DFT-HSE06 gives Nb$_{6}$Ta [No. 139] (+1.6% (001) biaxial strain) (remark: doubtful: the k-mesh, or the interpolation on it, may be too coarse) a D(E) averaged from about 0.2 eV below to about 0.2 eV above E$_{F}$ of 1.178 states/eV per atom. DFT-HSE06 predicts that CuNiPdSi$_{3}$Y$_{3}$ [No. 174] has a D(E) averaged from about 0.2 eV below to about 0.2 eV above E$_{F}$ of 0.228 states/eV per atom. HSE12 predicts that C$_{3}$Hf$_{5}$SiTa [No. 156] has a D(E) averaged from about 0.2 eV below to about 0.2 eV above E$_{F}$ of 0.223 states/eV per atom. DFT-PBEsol predicts that Ca$_{2}$RhSi [No. 38] has a D(E) averaged from about 0.2 eV below to about 0.2 eV above E$_{F}$ of 0.556 states/eV per atom, an average Fermi velocity of 3.788 10⁵ m/s, a Voigt–Reuss–Hill shear modulus of 22.11 GPa, an aggregate Young's modulus Y (VRH) of 57.87 GPa, an isotropically averaged Drude plasma energy of 3.575 eV and an orientation-averaged ρλ product of 18.43 10⁻¹⁶ Ω m². HSE06+D3(BJ) gives HfS$_{5}$TeW$_{2}$ [No. 156] a D(E) averaged from about 0.2 eV below to about 0.2 eV above E$_{F}$ of 0.118 states/eV per atom. DFT (LDA) gives Pt$_{2}$ScZn [No. 139] (uniaxial ε_[100] = -2.25%, ε$_{⊥}$ = 0) a D(E) averaged from about 0.2 eV below to about 0.2 eV above E$_{F}$ of 0.283 states/eV per atom, an average Fermi velocity of 7.461 10⁵ m/s, an energy relative to the unstrained structure of 6.764 meV per atom and a uniaxial stress (+ tensile, − compressive) of -6.483 GPa. DFT-PBEsol gives Cl$_{3}$CuINi [No. 1] (remark: not the ground state) a D(E) averaged from about 0.2 eV below to about 0.2 eV above E$_{F}$ of 0.587 states/eV per atom, a spin polarization P close to the Fermi level of -42.59 % and a maximum local spin moment of 1.426 Bohr magnetons. optPBE-vdW predicts that BiGaInN [No. 31] has a D(E) averaged from about 0.2 eV below to about 0.2 eV above E$_{F}$ of 0.275 states/eV per atom. DFT-PBEsol gives Mg$_{3}$PdZn$_{2}$ [No. 123] a D(E) averaged from about 0.2 eV below to about 0.2 eV above E$_{F}$ of 0.281 states/eV per atom, an isotropically averaged Drude plasma energy of 7.084 eV, a Drude ħω_p (ab-plane component) of 7.339 eV, an intraband plasma energy for polarisation parallel to the c axis of 6.545 eV, an orientation-averaged ρλ product of 11.06 10⁻¹⁶ Ω m² and a bulk resistivity × MFP, basal plane of 10.56 10⁻¹⁶ Ω m². rMS-RPBEl gives CoNi$_{2}$Pd [No. 160] (under biaxial strain of +2.4% in the (0001) plane, other dimensions fixed) a D(E) averaged from about 0.2 eV below to about 0.2 eV above E$_{F}$ of 1.162 states/eV per atom, an average Fermi velocity of 2.983 10⁵ m/s, a spin polarization P close to the Fermi level of -69.29 % and a maximum local spin moment of 1.987 Bohr magnetons. DFT-HSE06 gives LaGeS [P4/nmm] a D(E) averaged from about 0.2 eV below to about 0.2 eV above E$_{F}$ of 0.334 states/eV per atom. optPBE-vdW predicts that S$_{3}$Se$_{2}$Sn$_{3}$Te [No. 156] has a D(E) averaged from about 0.2 eV below to about 0.2 eV above E$_{F}$ of 0.189 states/eV per atom. TPSS predicts that NiRuSi [No. 129] (at the lattice parameters of PtNiSi) has a D(E) averaged from about 0.2 eV below to about 0.2 eV above E$_{F}$ of 0.979 states/eV per atom, a spin polarization P close to the Fermi level of -19.37 % and a maximum local spin moment of 0.877 Bohr magnetons. HISS predicts that AgCdTiZn [No. 99] has a D(E) averaged from about 0.2 eV below to about 0.2 eV above E$_{F}$ of 0.503 states/eV per atom and an average Fermi velocity of 5.456 10⁵ m/s. TM gives Cu$_{3}$Hf$_{2}$Sc [No. 123] (at the lattice parameters of ScHf$_{2}$Rh$_{3}$) (remark: doubtful: the cell isn't fully relaxed) a D(E) averaged from about 0.2 eV below to about 0.2 eV above E$_{F}$ of 1.144 states/eV per atom. DFT-PBEsol gives Ba4PtAu [C2/m] a D(E) averaged from about 0.2 eV below to about 0.2 eV above E$_{F}$ of 0.690 states/eV per atom. DFT-HSE06 gives CuAsSe4 [C2/m] (+3.6% shear strain between [100] and [010]) a D(E) averaged from about 0.2 eV below to about 0.2 eV above E$_{F}$ of 0.424 states/eV per atom. MS0 gives Ce$_{2}$Cl$_{5}$O$_{2}$ [No. 65] (-1.5% (010) biaxial strain) (remark: doubtful) a D(E) averaged from about 0.2 eV below to about 0.2 eV above E$_{F}$ of 0.652 states/eV per atom. DFT-r2SCAN gives C$_{2}$Ge$_{2}$Pb$_{3}$Sn [No. 25] a D(E) averaged from about 0.2 eV below to about 0.2 eV above E$_{F}$ of 0.252 states/eV per atom. r2SCAN+rVV10 gives the (100) facet of Co$_{2}$Ge$_{2}$Y [No. 139] (t$_{film}$ = 5.8 Å) (remark: doubtful) a D(E) averaged from about 0.2 eV below to about 0.2 eV above E$_{F}$ of 0.808 states/eV per atom. LAK gives Al$_{6}$NbZr [No. 12] a D(E) averaged from about 0.2 eV below to about 0.2 eV above E$_{F}$ of 0.262 states/eV per atom. DFT-PBEsol predicts that GeSc$_{2}$ [No. 194] has a D(E) averaged from about 0.2 eV below to about 0.2 eV above E$_{F}$ of 1.400 states/eV per atom, a Voigt–Reuss–Hill shear modulus of 39.88 GPa, an aggregate Young's modulus Y (VRH) of 103.8 GPa, an elastic stiffness c11 of 140.9 GPa, an elastic stiffness c12 of 96.16 GPa and an elastic stiffness c13 of 39.18 GPa. DFT (LDA) predicts that Mo$_{2}$N$_{5}$W$_{3}$ [No. 8] (under biaxial strain of +1% in the (001) plane, other dimensions fixed) has a D(E) averaged from about 0.2 eV below to about 0.2 eV above E$_{F}$ of 0.534 states/eV per atom. DFT-PBEsol gives Cl$_{6}$Cs$_{2}$NaSm [No. 225] a D(E) averaged from about 0.2 eV below to about 0.2 eV above E$_{F}$ of 1.118 states/eV per atom, a spin polarization P close to the Fermi level of 100 % and a maximum local spin moment of 5.045 Bohr magnetons. DFT-PBEsol predicts that O$_{6}$TiV$_{3}$ [No. 146] has a D(E) averaged from about 0.2 eV below to about 0.2 eV above E$_{F}$ of 0.496 states/eV per atom, a spin polarization P close to the Fermi level of 52.56 % and a maximum local spin moment of 1.166 Bohr magnetons. WC gives MnCo5P [P4/mmm] a D(E) averaged from about 0.2 eV below to about 0.2 eV above E$_{F}$ of 1.074 states/eV per atom, a spin polarization P close to the Fermi level of 26.92 % and a maximum local spin moment of 1.416 Bohr magnetons. DFT-HSE06 gives Ir$_{3}$Mg [No. 44] (-0.75% (001) biaxial strain) a D(E) averaged from about 0.2 eV below to about 0.2 eV above E$_{F}$ of 0.344 states/eV per atom, an average Fermi velocity of 7.317 10⁵ m/s, an energy relative to the unstrained structure of 2.861 meV per atom and an avg. in-plane stress (+ = tension) of -4.286 GPa. r2SCAN+rVV10 predicts that the (100) facet of FeNi$_{2}$Pt [No. 119] (t$_{film}$ = 7.3 Å) has a D(E) averaged from about 0.2 eV below to about 0.2 eV above E$_{F}$ of 0.803 states/eV per atom, a spin polarization P close to the Fermi level of -71.04 % and a maximum local spin moment of 3.415 Bohr magnetons. BEEF-vdW predicts that B$_{4}$CaY [No. 191] has a D(E) averaged from about 0.2 eV below to about 0.2 eV above E$_{F}$ of 0.256 states/eV per atom. DFT-r2SCAN gives L12 AgCu$_{3}$ [No. 221] (at the lattice parameters of PdCu$_{3}$) (remark: doubtful: the k-mesh, or the interpolation on it, may be too coarse) a D(E) averaged from about 0.2 eV below to about 0.2 eV above E$_{F}$ of 0.315 states/eV per atom and an average Fermi velocity of 9.387 10⁵ m/s. HSE12 predicts that the (110) facet of Al$_{3}$MnNi$_{2}$ [No. 123] (t$_{film}$ = 7.9 Å) has a D(E) averaged from about 0.2 eV below to about 0.2 eV above E$_{F}$ of 0.209 states/eV per atom, a spin polarization P close to the Fermi level of -5.31 % and a maximum local spin moment of 4.008 Bohr magnetons. DFT-r2SCAN gives C$_{4}$Si$_{2}$VW [No. 156] (at the lattice parameters of NbWSi$_{2}$C$_{4}$) a D(E) averaged from about 0.2 eV below to about 0.2 eV above E$_{F}$ of 0.315 states/eV per atom.